[r2SCAN] LiBiIn2O6 (R3): calculated least direct gap with spin-orbit coupling = 1.57 eV
[r2SCAN+rVV10] Cs₃SbS₄·H₂O (P2₁/c, no. 14): calculated least direct gap with spin-orbit coupling = 2.73 eV
[r2SCAN+rVV10] ZnSb4(NH3)6S7 (P-1): calculated least direct gap with spin-orbit coupling = 2.09 eV
[r2SCAN] ScCaIO₆ (P-31c, no. 163): calculated least direct gap with spin-orbit coupling = 3.63 eV
[r2SCAN+rVV10] C₂₂H₃₂N₈O₁₀PtS₄ (P-1, no. 2): calculated least direct gap with spin-orbit coupling = 1.08 eV
[r2SCAN+rVV10] Cd₂ThBa₂Sb₄ (C2/m, no. 12): calculated least direct gap with spin-orbit coupling = 0.24 eV